Computed values

Formula, Symmetry, Theory, Remark, Result
Ag3AsO4, "C2/c, No. 15", r²SCAN + SOC, "The undoped crystal's own electrons and holes change the coefficient by 10 μV/K or more up to 10¹⁹ per cm³ at 600 K and up to 10²⁰ at 900 K, and the second set's often at heavier doping and lower temperature too. Those values, of which some even have their sign reversed, hang on the gap, and on giving electrons and holes the same relaxation time. r2SCAN usually makes a gap too narrow. HSE06 gives these bands a gap of 1.28 eV", undoped electrical conductivity over relaxation time along the third principal axis at 600 K 0.13 ×10¹⁸ per Ω m s; undoped electrical conductivity over relaxation time along the third principal axis at 900 K 0.75 ×10¹⁸ per Ω m s
PtGeSe, "Pca21, No. 29", r²SCAN + SOC, "The undoped crystal's own electrons and holes change the coefficient by 10 μV/K or more up to 10¹⁸ per cm³ at 600 K and up to 10¹⁹ at 900 K, and the second set's often at heavier doping and lower temperature too. Those values, of which some even have their sign reversed, hang on the gap, and on giving electrons and holes the same relaxation time. r2SCAN usually makes a gap too narrow. HSE06 gives these bands a gap of 0.86 eV", σ_cc/τ at zero doping and T = 300 K 1.6e-05 ×10¹⁸ per Ω m s; σ_cc/τ at zero doping and T = 600 K 0.023 ×10¹⁸ per Ω m s; σ_cc/τ at zero doping and T = 900 K 0.35 ×10¹⁸ per Ω m s
Ag2CdSiO4, "I-4, No. 82", HSE06 + SOC, -, intrinsic conductivity per unit relaxation time (σ/τ) at T = 600 K 2.5e-05 ×10¹⁸ per Ω m s; intrinsic conductivity per unit relaxation time (σ/τ) at T = 900 K 0.0025 ×10¹⁸ per Ω m s
Cu2ZrTe2Se, "C2/m, No. 12", r²SCAN + SOC, "The undoped crystal's own electrons and holes change the coefficient by 10 μV/K or more up to 10¹⁸ per cm³ at 300 K, up to 10¹⁹ at 600 K and up to 10²⁰ at 900 K, and the second set's often at heavier doping and lower temperature too. Those values hang on the gap, and on giving electrons and holes the same relaxation time. r2SCAN usually makes a gap too narrow. HSE06 gives these bands a gap of 0.60 eV", undoped electrical conductivity over relaxation time along the third principal axis at 300 K 0.0078 ×10¹⁸ per Ω m s; undoped electrical conductivity over relaxation time along the third principal axis at 600 K 0.20 ×10¹⁸ per Ω m s; undoped electrical conductivity over relaxation time along the third principal axis at 900 K 0.73 ×10¹⁸ per Ω m s
CdSnSbP, I212121, HSE06 + SOC, -, intrinsic conductivity per unit relaxation time (σ/τ) at T = 300 K 0.0024 ×10¹⁸ per Ω m s; intrinsic conductivity per unit relaxation time (σ/τ) at T = 600 K 0.11 ×10¹⁸ per Ω m s; intrinsic conductivity per unit relaxation time (σ/τ) at T = 900 K 0.50 ×10¹⁸ per Ω m s
Ag4Hg3Sn2Se9, "P1, No. 1", HSE06 + SOC, -, intrinsic conductivity per unit relaxation time (σ/τ) at T = 600 K 0.00040 ×10¹⁸ per Ω m s; intrinsic conductivity per unit relaxation time (σ/τ) at T = 900 K 0.017 ×10¹⁸ per Ω m s
Ag2MgSiSe4, "I-42m, No. 121", r²SCAN + SOC, -, intrinsic conductivity per unit relaxation time (σ/τ) at T = 900 K 0.0036 ×10¹⁸ per Ω m s
6R-CaGe2, "R-3m, No. 166", HSE06 + SOC, -, intrinsic conductivity per unit relaxation time (σ/τ) at T = 300 K 49 ×10¹⁸ per Ω m s; intrinsic conductivity per unit relaxation time (σ/τ) at T = 600 K 51 ×10¹⁸ per Ω m s; intrinsic conductivity per unit relaxation time (σ/τ) at T = 900 K 54 ×10¹⁸ per Ω m s
CuHg2GaSe4, "I-42m, No. 121", r²SCAN + SOC, "The undoped crystal's own electrons and holes change the coefficient by 10 μV/K or more up to 10¹⁹ per cm³ at 300 K, up to 10²⁰ at 600 K and up to 10²⁰ at 900 K, and the second set's often at heavier doping and lower temperature too. Those values, of which some even have their sign reversed, hang on the gap, and on giving electrons and holes the same relaxation time. r2SCAN can close a real gap", undoped electrical conductivity over relaxation time along the a axis at 300 K 0.76 ×10¹⁸ per Ω m s; undoped electrical conductivity over relaxation time along the a axis at 600 K 2.0 ×10¹⁸ per Ω m s; undoped electrical conductivity over relaxation time along the a axis at 900 K 3.7 ×10¹⁸ per Ω m s; σ_cc/τ at zero doping and T = 300 K 0.48 ×10¹⁸ per Ω m s; σ_cc/τ at zero doping and T = 600 K 1.5 ×10¹⁸ per Ω m s; σ_cc/τ at zero doping and T = 900 K 3.0 ×10¹⁸ per Ω m s
Pt3Ga7, Im-3m, HSE06 + SOC, -, intrinsic conductivity per unit relaxation time (σ/τ) at T = 300 K 510 ×10¹⁸ per Ω m s; intrinsic conductivity per unit relaxation time (σ/τ) at T = 600 K 510 ×10¹⁸ per Ω m s; intrinsic conductivity per unit relaxation time (σ/τ) at T = 900 K 500 ×10¹⁸ per Ω m s
half-Heusler TiNiSn, "F-43m, No. 216", r²SCAN + SOC, "The undoped crystal's own electrons and holes change the coefficient by 10 μV/K or more up to 10¹⁹ per cm³ at 600 K and up to 10²⁰ at 900 K, and the second set's often at heavier doping and lower temperature too. Those values, of which some even have their sign reversed, hang on the gap, and on giving electrons and holes the same relaxation time. HSE06 gives these bands a gap of 0.60 eV", intrinsic conductivity per unit relaxation time (σ/τ) at T = 300 K 0.00020 ×10¹⁸ per Ω m s; intrinsic conductivity per unit relaxation time (σ/τ) at T = 600 K 0.10 ×10¹⁸ per Ω m s; intrinsic conductivity per unit relaxation time (σ/τ) at T = 900 K 0.99 ×10¹⁸ per Ω m s
Ta2PdS6, "C2/m, No. 12", r²SCAN + SOC, "The undoped crystal's own electrons and holes change the coefficient by 10 μV/K or more up to 10²⁰ per cm³ at 300 K, up to 10²⁰ at 600 K and up to 10²⁰ at 900 K, and the second set's often at heavier doping and lower temperature too. Those values, of which some even have their sign reversed, hang on the overlap, and on giving electrons and holes the same relaxation time. r2SCAN can close a real gap. HSE06 gives these bands a gap of 0.32 eV", undoped electrical conductivity over relaxation time along the third principal axis at 300 K 0.43 ×10¹⁸ per Ω m s; undoped electrical conductivity over relaxation time along the third principal axis at 600 K 0.71 ×10¹⁸ per Ω m s; undoped electrical conductivity over relaxation time along the third principal axis at 900 K 0.96 ×10¹⁸ per Ω m s
Ga2Te3, "Imm2, No. 44", HSE06 + SOC, -, undoped electrical conductivity over relaxation time along the a axis at 600 K 0.0026 ×10¹⁸ per Ω m s; undoped electrical conductivity over relaxation time along the a axis at 900 K 0.092 ×10¹⁸ per Ω m s; undoped electrical conductivity over relaxation time along the b axis at 600 K 0.00040 ×10¹⁸ per Ω m s; undoped electrical conductivity over relaxation time along the b axis at 900 K 0.017 ×10¹⁸ per Ω m s; σ_cc/τ at zero doping and T = 600 K 0.0013 ×10¹⁸ per Ω m s; σ_cc/τ at zero doping and T = 900 K 0.044 ×10¹⁸ per Ω m s
PdSb2S4, P21/c, r²SCAN + SOC, "The undoped crystal's own electrons and holes change the coefficient by 10 μV/K or more up to 10¹⁹ per cm³ at 900 K, and the second set's often at heavier doping and lower temperature too. Those values hang on the gap, and on giving electrons and holes the same relaxation time. r2SCAN usually makes a gap too narrow. HSE06 gives these bands a gap of 1.40 eV", intrinsic conductivity per unit relaxation time (σ/τ) at T = 600 K 0.0035 ×10¹⁸ per Ω m s; intrinsic conductivity per unit relaxation time (σ/τ) at T = 900 K 0.083 ×10¹⁸ per Ω m s
Na2AuAs, "Cmcm, No. 63", HSE06 + SOC, -, intrinsic conductivity per unit relaxation time (σ/τ) at T = 600 K 0.014 ×10¹⁸ per Ω m s; intrinsic conductivity per unit relaxation time (σ/τ) at T = 900 K 0.23 ×10¹⁸ per Ω m s
Ba2PbUO6, "Fm-3m, No. 225", r²SCAN + SOC, "The undoped crystal's own electrons and holes change the coefficient by 10 μV/K or more up to 10¹⁸ per cm³ at 900 K, and the second set's often at heavier doping and lower temperature too. Those values hang on the gap, and on giving electrons and holes the same relaxation time. r2SCAN usually makes a gap too narrow. HSE06 gives these bands a gap of 2.46 eV", intrinsic conductivity per unit relaxation time (σ/τ) at T = 600 K 0.00071 ×10¹⁸ per Ω m s; intrinsic conductivity per unit relaxation time (σ/τ) at T = 900 K 0.030 ×10¹⁸ per Ω m s